Q: What does r2SCAN meta-GGA give for PtGa₂Al₆ (Immm)?
A: The N(EF) with SOC is 0.23 per eV per atom.